{"formula": "Sc2Rh4ZnGa", "sg": "P4/mmm", "xc": "r²SCAN", "slope of ω(P) for the highest-energy phonon [cm-1/GPa]": 2.6, "mode Grüneisen parameter γ of the highest optical phonon": 1.52, "minimum mode Grüneisen parameter for frequencies at or above 50 cm-1": 1.2, "bulk modulus B [GPa]": 174}
{"formula": "ScBiO3", "sg": "P2_1/c", "xc": "r2SCAN+rVV10", "E_form [eV per atom]": -2.58}
{"formula": "ScZr5", "sg": "Amm2", "xc": "r²SCAN", "Fermi-level DOS projected onto Sc 3d orbitals (per eV per Sc atom)": 0.49, "Fermi-level DOS projected onto Zr 4d orbitals (per eV per Zr atom)": 0.64}
{"formula": "Cs2Mn3Te4", "sg": "Ibam", "case": "at a temperature of 300 K", "xc": "r2SCAN+rVV10", "median phonon mean free path for heat conduction [nm]": 17, "median group velocity of heat-carrying phonons [km s⁻¹]": 1.3, "median heat-carrier lifetime [ps]": 12}
{"formula": "copper(II) perrhenate (CuRe2O8)", "sg": "P-1", "xc": "r2SCAN+rVV10", "theoretical E_g (direct) [eV]": 1.11, "bandgap calculated with spin–orbit coupling (SOC) [eV]": 1.07}
{"formula": "CuInHfS4", "sg": "Imma", "case": "Mg on the Cu site, in the growth environment that most promotes this defect", "xc": "r2SCAN with HSE06 band edges", "remark": "further charges may be stable", "formation energy at the VBM for charge state +1 [eV]": -1.00, "formation energy at the VBM for charge state 0 [eV]": 0.28}
{"formula": "hafnium(IV) nitride (Hf3N4)", "sg": "R-3m", "case": "(11-20) surface plane, d_slab = 8.5 Å", "xc": "r2SCAN+D3(BJ)", "surface electron affinity (EA) [eV]": 2.25}
{"formula": "ZnSbAsO6", "sg": "P-31c", "xc": "r²SCAN", "theoretical E_g [eV]": 2.58}
{"formula": "Mo6B3C", "sg": "Amm2", "case": "biaxially strained by -1% in the (001) plane", "xc": "r²SCAN", "lowest optical-branch frequency at the BZ center (negative for an imaginary mode) [cm-1]": 132.6}
{"formula": "NaNiScF6", "sg": "P-31c", "xc": "HSE", "theoretical E_g (direct) [eV]": 6.60}
{"formula": "amorphous Ti0.66La0.34O1.83", "xc": "r2SCAN+rVV10", "remark": "a learned potential made the glass", "density ρ [g cm⁻³]": 4.901, "Young modulus [GPa]": 103.911, "mean cationic coordination number ⟨CN⟩": 6.351, "bond length (mean) [Å]": 2.184, "energy of formation [eV per atom]": -3.525}
{"formula": "FeIr5", "sg": "Cmmm", "xc": "r²SCAN", "density ρ [g cm⁻³]": 20.13, "ΔE vs. competing phases [meV/atom]": 26, "electronic density of states at the Fermi level N(E_F) [per eV per atom]": 0.85}
{"formula": "Ta5Re3", "sg": "P4/mmm", "xc": "r²SCAN", "average volume per atom [A^3/atom]": 16.6}
{"formula": "LaRhBi", "sg": "Pnma", "xc": "r²SCAN", "N(E_F) [per eV per atom]": 0.89}
{"formula": "Ce3BeCrS7", "sg": "P6_3", "case": "at a temperature of 300 K", "xc": "r²SCAN", "lattice thermal conductivity along the a axis within a single 100 nm grain [W m-1 K-1]": 1.2, "b-axis lattice thermal conductivity of a single 100 nm grain [W m-1 K-1]": 1.2, "grain-interior phonon thermal conductivity parallel to c at 100 nm grain size [W m-1 K-1]": 2.5}
{"formula": "CrRh3Zn2", "sg": "Cmmm", "xc": "r²SCAN", "B_0 [GPa]": 201}
{"formula": "PrIn2Cl5", "sg": "Pnma", "xc": "r2SCAN+rVV10 and r2SCAN", "Fröhlich coupling constant α for electrons": 4.28, "electron polaron binding energy [meV]": 91, "electron polaron effective mass [m_e]": 2.1, "Fröhlich polaron coupling constant for holes": 3.88, "binding energy of the hole polaron [meV]": 82, "polaron mass for holes [m_e]": 1.6}
{"formula": "ZnHfN2", "sg": "P3m1", "xc": "DD-r2SCANH with spin-orbit coupling", "theoretical E_g [eV]": 3.49}
{"formula": "Li2CaTiO4", "sg": "I-42m", "xc": "r²SCAN", "3d-projected electron count per Ti site in the occupied bands": 2.1, "occupied Ti 3d band center relative to the valence band maximum [eV]": -2.18, "2p-projected electron count per O site in the occupied bands": 5.1, "occupied O 2p band center relative to the valence band maximum [eV]": -1.50}
{"formula": "ordered VI1.5Br1.5", "sg": "Pm", "xc": "r2SCAN+U+rVV10", "E_form [eV per atom]": -0.78}
{"formula": "Sc2Pd4GaAl", "sg": "P-3m1", "xc": "r²SCAN", "ε_2^inter(3 eV)": 12, "ε_2^inter(5 eV)": 6.2}
{"formula": "chalconatronite (Na2Cu(CO3)2·3H2O)", "xc": "r2SCAN+U+rVV10", "⟨q_Bader⟩(Na) [e]": 0.89, "⟨q_Bader⟩(Cu) [e]": 1.25, "⟨q_Bader⟩(H) [e]": 0.62, "⟨q_Bader⟩(C) [e]": 2.35, "⟨q_Bader⟩(O) [e]": -1.28}
{"formula": "Pb8MnFe2F24", "sg": "P2_1/c", "xc": "r2SCAN+U", "3d-projected electron count per Fe site in the occupied bands": 5.5, "occupied Fe 3d band center relative to the valence band maximum [eV]": -7.05, "2p-projected electron count per F site in the occupied bands": 5.6, "occupied F 2p band center relative to the valence band maximum [eV]": -4.21}
{"formula": "CuS2 in contact with AlGaN2(000-1)", "xc": "r2SCAN with HSE06 band edges", "remark": "this method failed its lab check", "Schottky barrier Φ_n [eV]": 3.12, "Schottky barrier Φ_p [eV]": 1.06}